DFT results

SC16 aluminum arsenide | GFN1-xTB (tight binding) | volume of the conventional unit cell: 310.2 Å³ | number of formula units Z: 8